Simulation summary

We ran r2SCAN+U+rVV10 on Cs3CuCl5 (No. 97) and found that its saturation magnetization is 0.039 T.
We ran r2SCAN on Sc5NSe4 (No. 87) and found that its saturation magnetization is 0.026 T and its spin polarization at E_F is -30 %.
We ran r2SCAN+U on CuMg14VO16 (Pmmm) and found that its saturation magnetization is 0.11 T and its spin polarization at E_F is 28 %.
When Gd2Sc2Ge2O (No. 139) is calculated with r2SCAN, the saturation magnetization is 1.30 T and the spin polarization at E_F is 44 %.
We ran r2SCAN on Ta4Ru5Ga (No. 123) and found that its saturation magnetization is 0.053 T and its spin polarization at E_F is -19 %.
When Tl3Sc2VS6 (No. 12) is calculated with r2SCAN, the saturation magnetization is 0.086 T.
We ran r2SCAN on Ba2Sr6Pt (Fm-3m) and found that its saturation magnetization is 0.010 T and its spin polarization at E_F is 6 %.
We ran r2SCAN on Fe5Zn3 (No. 25) and found that its saturation magnetization is 1.56 T and its spin polarization at E_F is -33 %.